DFT results

CaCu6Al6 in Immm by r²SCAN → interband ε2 (0.5 eV) 86, interband ε2 (0.75 eV) 48, interband ε2 (1 eV) 42, interband ε2 (1.25 eV) 34, interband ε2 (1.5 eV) 27, interband ε2 (2 eV) 19
Na<sub>2</sub>ThPuN<sub>4</sub> in P2/m by r²SCAN → nearest neighbours (Pu–N) 2.03 Å, nearest neighbours (Th–N) 2.35 Å, nearest neighbours (Na–N) 2.61 Å
KBa<sub>3</sub>IrO<sub>6</sub> in R-3c by r²SCAN → bulk over shear modulus 2.06, longitudinal sound speed 4.48 km/s, transverse sound speed 2.43 km/s, mean sound speed 2.72 km/s, Debye temperature 315 K, minimum lattice thermal conductivity 0.79 W/(m K)
HfZrCu in P4/mmm by GGA-PBEsol → shear modulus (Hill average) 55.56 GPa, Young's modulus (Hill average) 145.2 GPa, elastic constant C11 203.7 GPa, elastic constant C12 72.74 GPa, elastic constant C13 101.0 GPa, elastic constant C33 168.2 GPa
Ca<sub>2</sub>WO<sub>5</sub> in C2 by r²SCAN → mean electron effective mass 3.40 electron masses
Ni2AgGa2 in P4/mbm by r²SCAN → absorption of a small sphere in water (400 to 700 nm) 15 μm²/μm³, absorption of a small sphere in water (700 to 1350 nm) 7.7 μm²/μm³
Ca<sub>2</sub>RhGe in Amm2 by r²SCAN → nearest neighbours (Rh–Ge) 2.40 Å, nearest neighbours (Ca–Ge) 3.04 Å, nearest neighbours (Ca–Rh) 3.05 Å
Ba3SrS4 in Cmmm, electrons by HSE06 + SOC → highest power factor over relaxation time (300 K) 10 ×10¹⁰ W/(m K² s), highest power factor over relaxation time (600 K) 29 ×10¹⁰ W/(m K² s), highest power factor over relaxation time (900 K) 53 ×10¹⁰ W/(m K² s)
Al<sub>4</sub>P<sub>3</sub>As in Amm2 by GGA-PBEsol → lowest optical phonon at the zone centre (negative if imaginary) 81.45 cm⁻¹, mean electronic relative permittivity 8.585, mean lattice thermal conductivity at 300 K 43.91 W/(m K), mean lattice thermal conductivity at 300 K with a single isotope of each element 43.91 W/(m K), long-wavelength refractive index (mean over directions) 2.930
Rb<sub>2</sub>NpW<sub>3</sub>O<sub>12</sub> in R-3m by r2SCAN+U → energy above hull 51 meV/atom, density 6.51 g/cm³
Ba<sub>3</sub>NAs in P6<sub>3</sub>/mmc by vdW-DF-cx → calculated band gap 0.8 eV
SrPt6B4 in P-3m1 by r²SCAN → bulk modulus 180 GPa
RbKO<sub>2</sub> in C2/c, +0.75% [001] uniaxial strain by GGA-PBEsol → lowest optical phonon at the zone centre (negative if imaginary) 65.47 cm⁻¹
MgCd<sub>4</sub>Te<sub>5</sub> in R3m, vacancy on the cadmium sublattice (V<sub>Cd</sub>), at (0, 0, 0.2), Wyckoff 3a by r2SCAN+rVV10 with HSE06 band edges → transition level above valence band (+2/0) 0.12 eV, transition level below conduction band (+2/0) 1.67 eV, transition level above valence band (-1/-2) 0.86 eV, transition level below conduction band (-1/-2) 0.92 eV
stannite-type Ag<sub>2</sub>ZnSnS<sub>4</sub>, (101) surface plane, outermost layer a half layer of Zn, subsurface S by r²SCAN → outer atoms move out from slab middle (Zn) -1.19 Å
Rh<sub>5</sub>PdGa<sub>4</sub> in P4/mmm by r²SCAN → volume 14 Å³ per atom
Cs<sub>2</sub>Na<sub>3</sub>Br<sub>5</sub> in C2/m by r²SCAN (remark: doubtful) → hole mass (harmonic mean over directions) 1.587 m_e
RbMoO<sub>3</sub>Cl in P2<sub>1</sub>/m, constrained to the RbUO<sub>3</sub>Cl lattice by r²SCAN → mean distance to the nearest neighbour 2.164 Å, mean distance from the Mo site to its 2 nearest neighbours 1.720 Å
HfCoAl2 in P4/mmm, neutral B interstitial, 32-atom cell by HSE06 (remark: doubtful) → spin polarisation near the Fermi level -12.53 %, net spin moment of the cell 6.241 μB
In<sub>2</sub>Te in C2/m, (110) surface plane, 8.2 Å thick by HSE06 → calculated band gap 0.4 eV
CoNi2IrAl4 in Pmmm by r2SCAN+rVV10 → volume 12 Å³ per atom
NiIn<sub>18</sub>Mo<sub>2</sub>O<sub>36</sub> in P1 by r2SCANh (remark: the magnetic order is undecided) → largest atomic moment 0.69 μB, magnetisation 0.03 T, lead of parallel spins over the best other order 10 meV per magnetic atom
AgMgCr<sub>2</sub>O<sub>8</sub> in C2/m by r²SCAN → electron density of states mass 8.5 m_e, effective density of conduction states at 300 K 6.2e+20 per cm³, distance to the next conduction band of its spin 1.38 eV, hole mass 9.9 m_e, hole density of states mass 13 m_e, effective density of valence states at 300 K 1.2e+21 per cm³
a-In<sub>0.17</sub>Ag<sub>0.05</sub>As<sub>0.21</sub>Se<sub>0.57</sub> by r2SCAN+rVV10 (remark: a learned potential made the glass) → mean Born charge (Ag) 1.07 e, mean Born charge (As) 1.69 e, mean Born charge (In) 3.09 e, mean Born charge (Se) -1.64 e